At the r2SCAN+rVV10 level, monoclinic AuSb₃S (space group #11) shows an ε_2^inter(0.5 eV) of 78, an ε_2^inter(0.75 eV) of 70, an ε_2^inter(1 eV) of 57, an ε_2^inter(1.25 eV) of 50, an ε_2^inter(1.5 eV) of 42 and an ε_2^inter(2 eV) of 35.